DFT results

Ir(111) on SrMoO4(112) (scheelite structure) by r²SCAN+rVV10 → equilibrium interfacial distance d_0 1.92 Å
HfO2(111) (baddeleyite type) with a K(110) overlayer by r²SCAN+rVV10 → equilibrium interfacial distance d_0 2.07 Å
C(111) (diamond type) with a Fe(110) overlayer by r²SCAN+rVV10 → equilibrium interfacial distance d_0 1.87 Å
Ce(001) on La-ended La2SiO5(010) (X1 oxyorthosilicate structure) by r²SCAN+rVV10 → equilibrium interfacial distance d_0 1.89 Å